DFT results

| crystal | space group | system | method | remark | result |
|---|---|---|---|---|---|
| cubic Cl6 Cs2 Li1 Pu1 | Fm3̄m | - | r2SCAN+U | - | Pu-site μ_spin magnitude (incl. SOC) 4.54 μ_B; net spin moment with SOC 4.85 μB per formula unit |
| monoclinic Cd1 K2 O4 Pb1 | P2/m | Xeᵢ× defect, 32-atom cell, from the pure elements | DFT-HSE06 | doubtful: it includes the strain energy of another functional's geometry | defect formation energy 5.6 eV |
| beta-GaSe | P6₃/mmc | conduction-band electrons | HSE06 + SOC | - | thermoelectric power at 900 K and a carrier density of 1e+18 cm⁻³ -695 μV/K; thermoelectric power at 900 K and a carrier density of 1e+19 cm⁻³ -497 μV/K; thermoelectric power at 900 K and a carrier density of 1e+20 cm⁻³ -302 μV/K |
| monoclinic Ca5 Mn1 O6 | C2/m | - | r2SCAN+U | - | n-type DOS effective mass 1.6 m₀; CB effective density of states at room temperature 5.1e+19 per cm³; CB1–CB2 separation within the CBM spin channel 0.65 eV; m*_DOS,h 26 m₀; VB effective density of states at room temperature 3.4e+21 per cm³; energy separation to the next valence band of the same spin 0.00 eV |
| tetragonal Fe1 Ir1 Si2 Y1 | I4̄m2 | Co(Fe) defect, 1 in 5 | SCAN+rVV10 | - | N(E) within ~0.4 eV of EF 0.416 states/eV per atom |
| orthorhombic Co1 Ni2 Zn3 | Cmmm | - | DFT-r2SCAN | - | Bader volume averaged over Co sites 12.1 Å3; Bader volume averaged over Ni sites 12.1 Å3; Bader volume averaged over Zn sites 11.4 Å3 |
| monoclinic Al1 P3 Si1 Sr1 | P2₁ | - | DFT-PBEsol | - | heat of formation -0.6 eV atom⁻¹ |
| wurtz-kesterite Li₂ZnSnSe₄ | - | Sn(Zn) defect | r2SCAN with HSE06 band edges | - | zero-phonon line (ZPL) for hole capture at q = 0 1.41 eV; Franck-Condon shift dFC for capture of a hole by a center of charge 0 0.53 eV; avg. phonon energy (h⁺ capture at q = 0) 19 meV; Huang–Rhys factor S (lower bound, hole capture, q = 0) 27.9; classical barrier ΔEb for non-radiative hole capture in the 0 charge state 0.37 eV; free-to-bound emission peak (radiative hole capture, initial q = 0) 0.89 eV |